Ce₂PaHfN₄ (space group P2/m) by DFT (r2SCAN) → calculated E_gap 0.00 eV
ZnSb₂ (space group P4₁2₁2), temperature: 300 by Boltzmann equation in r2SCAN+rVV10 → Tr(κ_L)/3 at room temperature from DFT (r2SCAN) and the Boltzmann transport equation 6.31 W/(m K), lattice thermal conductivity along the least conductive direction at room temperature (BTE, r2SCAN) 5.11 W/(m K), κ_L anisotropy (max/min) at room temperature from the r²SCAN phonon BTE 1.35, average phonon linewidth-to-frequency ratio at room temperature from the Boltzmann transport equation with r2SCAN 0.85 %, Wigner coherence term as a fraction of the total lattice thermal conductivity at room temperature (r2SCAN, Boltzmann transport) 1.65 %
AmGe₂VO₇ (space group C2) by r2SCAN+U → on-site magnetic moment m_Am 5.41 Bohr magnetons, on-site magnetic moment m_V 1.53 Bohr magnetons
IrF₅ (space group C2/c) by r2SCAN+rVV10 → abs(m_spin) on Ir (SOC) 0.72 Bohr magnetons
Sr5Cu2O8 (space group I4/mmm) by DFT (r2SCAN) → K_0 107 GPa
TlCu₂TcCl₈ (space group P1̄) by r2SCAN+rVV10 → distance to the convex hull 41 meV atom⁻¹, E_coh per atom 3.27 eV atom⁻¹, mass density 4.04 g/cm³, formation energy per atom including spin-orbit coupling -0.941 eV atom⁻¹
FrAs₄O₆Cl (space group P6/mmm) by r2SCAN+rVV10 → vibrational free energy at 50 K 57 meV atom⁻¹, vibrational free energy at 100 K 53 meV atom⁻¹, vibrational free energy at 200 K 36 meV atom⁻¹, vibrational free energy at 298 K 12 meV atom⁻¹, vibrational free energy at 600 K -101 meV atom⁻¹, vibrational free energy at 1000 K -307 meV atom⁻¹
Ag₂PuBr₆ (space group P2₁/c) by r2SCAN+rVV10 → occupied Br 4p band center relative to the valence band maximum -2.58 eV
AlSb₂O₄Br (space group P4/mmm) by hybrid DFT (HSE06) → onset energy of strong light absorption (abs. coeff. 10/μm) 3.934 eV, reflectance at 589 nm 16.92 %, refractive index at a wavelength of 589 nm 2.398, k (589 nm) 0.000, refractive index at a wavelength of 193 nm 2.730, k (193 nm) 1.891
Nb₆WPt (space group I4/mmm), (100) slab, 9.2-Å-thick slab by SOGGA → density of electronic states g(E) within roughly 0.2 eV on either side of the Fermi level 1.018 states/eV per atom
NaBiCr₂O₈ (space group I4̄m2) by DFT (r2SCAN) → B/G 2.93, longitudinal wave velocity 4.93 km/s, speed of sound (transverse waves) 2.39 km/s, average acoustic velocity 2.68 km/s, Θ_D 333 K, minimum lattice thermal conductivity 0.94 W/(m K)
HfMn2B4 (space group Immm), double counting: fixed, bands: r2scan, kelvin: 600 by r2SCAN+DMFT at 600 K with a fixed double counting, paramagnetic → calculated paramagnetic-phase band gap from dynamical mean-field theory 0.0 eV, long-time local moment from DMFT 1.52 Bohr magnetons, DMFT instantaneous local magnetic moment 2.37 Bohr magnetons
RbLiU₂Se₅ (space group I4/mcm) by r2SCAN+rVV10 → occupied Se 4p band center relative to the valence band maximum -2.55 eV
C₈H₁₆I₄O₄U (space group P2₁/c) by r2SCAN+rVV10 → electron occupation of the 6d subshell per uranium atom 2.0, occupied U 6d band center relative to the valence band maximum -3.50 eV, electron occupation of the 5f subshell per uranium atom 2.9, occupied U 5f band center relative to the valence band maximum -0.46 eV, electron occupation of the 1s subshell per hydrogen atom 0.7, occupied H 1s band center relative to the valence band maximum -5.70 eV
tau-MnAl by hybrid DFT (HSE06) → density of electronic states g(E) within roughly 0.4 eV on either side of the Fermi level 0.381 states/eV per atom, spin polarisation near the Fermi level -47.47 %, highest spin magnetic moment among all atomic sites 3.930 Bohr magnetons [experiment: MnAl (τ, P4/mmm): ordered moment = 1.94 μB (for Mn)]
Fr2CaCl4 (space group I4/mmm) by r2SCAN+rVV10 → electron effective mass in the ab plane 0.38 m_0, m_e*[001] 0.43 m_0
TiNb₃ (space group Fm3̄m) by DFT (r2SCAN) → lattice constant a 6.572 Å, mass density 7.643 g/cm³, ⟨d_NN⟩ 2.846 Å, closest atom–atom distance 2.846 Å
BiMg₂O₂(PO₄) (space group Pnma), oxygen vacancy, 8d site (0.0, 0.5, 0.83) by hybrid DFT (HSE06) (remark: further charges may be stable) → (2+/0) level relative to the valence band maximum 2.86 eV, (2+/0) level's depth below the conduction band minimum 2.23 eV
SrZn2WN4 (space group I-42m), holes by r2SCAN + spin-orbit coupling → S at carrier concentration 1e+18 cm⁻³ and T = 300 K 606 μV/K, S at carrier concentration 1e+19 cm⁻³ and T = 300 K 409 μV/K, S at carrier concentration 1e+20 cm⁻³ and T = 300 K 222 μV/K, S at carrier concentration 1e+21 cm⁻³ and T = 300 K 100 μV/K
In₄AlPBi₄ (space group I4̄m2) by DFT (PBEsol) → elastic constant C33 56.59 GPa, elastic constant C44 21.76 GPa, Poisson's ratio ν_H in the Hill approximation 0.320, polycrystalline longitudinal sound velocity 3.110 km/s, transverse acoustic velocity v_T in polycrystalline form 1.600 km/s, θ_D from elastic constants 164.8 K
TiVN₂ (space group P4/mmm) by DFT (r2SCAN) → sum of the 0 K compliance matrix elements S11 and S12 1.62 1/TPa, S13 at 0 K -0.36 1/TPa, S33 at 0 K 1.86 1/TPa
Sr2CaZn4Ga3 (space group P-4m2) by DFT (r2SCAN) → formation energy -0.33 eV atom⁻¹
Sc₃Mn₂Ga₉ (space group Immm) by DFT (r2SCAN) → maximum integrated spin magnetization within an atomic sphere 3.28 Bohr magnetons
V2Se3 (space group Cm), (010) surface, 10.3 Å film by DFT (r2SCAN) → highest spin magnetic moment among all atomic sites 2.203 Bohr magnetons